Calculated properties

Compound	Space group	Functional	Phonon-limited resistivity at 300 K along the best direction [μΩ cm]	Ratio of the highest to the lowest resistivity by direction	Phonon-limited resistivity at 77 K by Ziman's formula [μΩ cm]	Rise of the phonon-limited resistivity with temperature at 300 K [% per K]	Drude lifetime of the electrons at 300 K [fs]	Plasma energy in PBEsol [eV]
orthorhombic titanium monoboride	Cmcm	PBEsol	8.48	2.93	0.64	0.47	16.1	4.60
cubic Li2ZnAl	F-43m	PBEsol	5.98	1.00	0.64	0.40	16.1	7.12
rhombohedral Li2IrPd	R-3m	PBEsol	3.92	222.80	0.97	0.361	19.9	6.47
Heusler ScPd2Al	-	PBEsol	20.99	1.00	4.51	0.34	7.0	5.79